DFT results

Crystal, Symmetry, Method, Result
CuFeSe2, "P-42m, #111", r2SCAN meta-GGA, conventional cell volume 171.8 Å³; number of atoms in the cell 8
RbSnI3, "Pm-3m, #221", RPBE, conventional cell volume (5 atoms) 263.9 Å³; volume per atom 52.78 Å³